{"formula": "Ni4RaO8", "sg": "R-3m, No. 166", "xc": "r2SCAN+U shifted to the HSE06 gap", "refractive index at long wavelengths": 2.40, "electronic permittivity": 5.74, "refractive index at 589 nm": 2.71, "birefringence at long wavelengths": 0.425, "birefringence at 589 nm": 0.637, "onset of direct absorption at 1 per μm [eV]": 1.87}